Calculated properties

Q: What does r²SCAN+rVV10 with HSE06 band edges give for HfO2(010) [Pbca] deposited on ferroelectric orthorhombic ZrO2(100)?
A: The hole barrier from HfO2 into ZrO2 is -0.289 eV and the electron barrier from ZrO2 into HfO2 is 0.220 eV.

Q: What does r²SCAN+rVV10 with HSE06 band edges give for I-42d CuBS2(110) on P63/mmc WS2(0001)?
A: The hole barrier from CuBS2 into WS2 is -0.59 eV and the electron barrier from WS2 into CuBS2 is 0.64 eV.

Q: What does r²SCAN+rVV10 with HSE06 band edges give for MgBe2N2(0001) deposited on InSe(0001) [P63/mmc]?
A: The hole barrier from MgBe2N2 into InSe is 0.0446 eV and the electron barrier from InSe into MgBe2N2 is 4.35 eV.

Q: What does r²SCAN+rVV10 with HSE06 band edges give for ZnPtF6(01-12) deposited on SnO2(100)?
A: The hole barrier from ZnPtF6 into SnO2 is -0.309 eV and the electron barrier from SnO2 into ZnPtF6 is 1.11 eV.

Q: What does r²SCAN+rVV10 with HSE06 band edges give for SrHCl(001) deposited on InSe(0001) [P63/mmc]?
A: The hole barrier from SrHCl into InSe is -1.27 eV and the electron barrier from InSe into SrHCl is 2.65 eV.

Task: estimate the r²SCAN+rVV10 with HSE06 band edges result for MgBr2(0001) deposited on CdZnTe2(100) [zincblende (110)].
Answer: hole barrier from MgBr2 into CdZnTe2 -2.59 eV and electron barrier from CdZnTe2 into MgBr2 1.34 eV

Q: What does r²SCAN+rVV10 with HSE06 band edges give for Sr2Ge(001) deposited on Nd2O2Se(01-11) (remark: 4f levels left out)?
A: The hole barrier from Sr2Ge into Nd2O2Se is 2.00 eV and the electron barrier from Nd2O2Se into Sr2Ge is -0.20 eV.

Q: What does r²SCAN+rVV10 with HSE06 band edges give for Rb2PtS2(001) deposited on Ba4Sb2O(001)?
A: The hole barrier from Rb2PtS2 into Ba4Sb2O is -1.61 eV and the electron barrier from Ba4Sb2O into Rb2PtS2 is -0.15 eV.

Q: What does r²SCAN+rVV10 with HSE06 band edges give for P4/nmm PbClF(001) on P3121 Te(10-10)?
A: The hole barrier from PbClF into Te is -3.25 eV and the electron barrier from Te into PbClF is 0.622 eV.

Q: What does r²SCAN+rVV10 with HSE06 band edges give for SrAu2O4(112) deposited on Y2SiO5(20-1)?
A: The hole barrier from SrAu2O4 into Y2SiO5 is 0.77 eV and the electron barrier from Y2SiO5 into SrAu2O4 is -2.66 eV.

Task: estimate the r²SCAN+rVV10 with HSE06 band edges result for CuCrO2(1-102) deposited on LiAlSi(100).
Answer: hole barrier from CuCrO2 into LiAlSi -1.83 eV and electron barrier from LiAlSi into CuCrO2 0.965 eV

Task: estimate the r²SCAN+rVV10 with HSE06 band edges result for I-42d CdGeAs2(100) on P6322 CaTa4O11(11-20).
Answer: hole barrier from CdGeAs2 into CaTa4O11 3.73 eV and electron barrier from CaTa4O11 into CdGeAs2 -0.765 eV

Q: What does r²SCAN+rVV10 with HSE06 band edges give for NdOBr(001) deposited on Ge(100) (remark: 4f levels left out)?
A: The hole barrier from NdOBr into Ge is -2.46 eV and the electron barrier from Ge into NdOBr is 2.36 eV.

Q: What does r²SCAN+rVV10 with HSE06 band edges give for KF(100) deposited on SrO(100)?
A: The hole barrier from KF into SrO is -3.92 eV and the electron barrier from SrO into KF is -0.298 eV.

Task: estimate the r²SCAN+rVV10 with HSE06 band edges result for AgAlSe2(101) deposited on AlInAs2(100) [zincblende (110)].
Answer: hole barrier from AgAlSe2 into AlInAs2 -0.66 eV and electron barrier from AlInAs2 into AgAlSe2 0.26 eV

Q: What does r²SCAN+rVV10 with HSE06 band edges give for RbNdS2(0001) deposited on GaAs(111)B (remark: 4f levels left out)?
A: The hole barrier from RbNdS2 into GaAs is -0.188 eV and the electron barrier from GaAs into RbNdS2 is 1.58 eV.

Q: What does r²SCAN+rVV10 with HSE06 band edges give for C2/c PrNbO4(110) on Fd-3m Si(111), fit 3 (remark: 4f levels left out)?
A: The hole barrier from PrNbO4 into Si is -2.16 eV and the electron barrier from Si into PrNbO4 is 1.96 eV.

Task: estimate the r²SCAN+rVV10 with HSE06 band edges result for AgGaTe2(101) deposited on cubic HfO2(111).
Answer: hole barrier from AgGaTe2 into HfO2 3.46 eV and electron barrier from HfO2 into AgGaTe2 -0.914 eV

Q: What does r²SCAN+rVV10 with HSE06 band edges give for AlInN2(010) [wurtzite (10-10)] deposited on GaP(100), coincidence cell 2?
A: The hole barrier from AlInN2 into GaP is -0.994 eV and the electron barrier from GaP into AlInN2 is -0.692 eV.

Q: What does r²SCAN+rVV10 with HSE06 band edges give for YF3(101) deposited on cubic C(110), coincidence cell 3?
A: The hole barrier from YF3 into C is -3.95 eV.

Q: What does r²SCAN+rVV10 with HSE06 band edges give for hexagonal CdS(0001)A deposited on NiTiO3(0001)?
A: The hole barrier from CdS into NiTiO3 is 0.55 eV and the electron barrier from NiTiO3 into CdS is -1.43 eV.

Task: estimate the r²SCAN+rVV10 with HSE06 band edges result for Cu2CdSiTe4(110) deposited on Hf2N2S(01-11).
Answer: hole barrier from Cu2CdSiTe4 into Hf2N2S 0.330 eV and electron barrier from Hf2N2S into Cu2CdSiTe4 -0.280 eV

Q: What does r²SCAN+rVV10 with HSE06 band edges give for Si3Ge(112) [diamond structure (110)] deposited on CdTe(110)?
A: The hole barrier from Si3Ge into CdTe is 0.61 eV and the electron barrier from CdTe into Si3Ge is 0.14 eV.

Q: What does r²SCAN+rVV10 with HSE06 band edges give for SrF2(110) deposited on cubic CuI(110)?
A: The hole barrier from SrF2 into CuI is -4.49 eV and the electron barrier from CuI into SrF2 is 2.03 eV.